DFT results

Fe7Ge in I4/mmm, #139 was studied in PBEsol, where its net magnetic moment equals 15.35 μB/formula unit.
SrCr2C2 in I4/mmm was studied in r2SCAN+rVV10 (remark: another spin order may be lower), where its net magnetic moment equals 3.82 μB/formula unit.
Within PBEsol, Gd3In3Si in Imm2, #44 (remark: another spin order may be lower) is found to have a net magnetic moment of 22.35 μB/formula unit.
YCrBr in P-3m1, #164 was studied in r2SCAN+rVV10, where its net magnetic moment equals 0.00 μB/formula unit.
SrHfSnS5 in Pbam was studied in r2SCAN, where its net magnetic moment equals 0.00 μB/formula unit.
Pt2VGa in I4/mmm, #139 was studied in r2SCAN, where its net magnetic moment equals 0.00 μB/formula unit.
Within PBEsol, KZr2O2N in P63mc is found to have a net magnetic moment of 0.00 μB/formula unit.
CsZn4As3 in P4/mmm was studied in r2SCAN, where its net magnetic moment equals 0.00 μB/formula unit.
Fe2Pd7 in P-31m, #162 was studied in OFR2, where its net magnetic moment equals 8.70 μB/formula unit.
Within r2SCAN, LaMnSiH in P4/nmm, #129 is found to have a net magnetic moment of 0.00 μB/formula unit.
Li2ZnO2 in Pm, #6 was studied in r2SCAN, where its net magnetic moment equals 0.00 μB/formula unit.
Within LAK, LiOsF6 in R-3 (remark: other calculations of this phase find no net moment) is found to have a net magnetic moment of 3.00 μB/formula unit.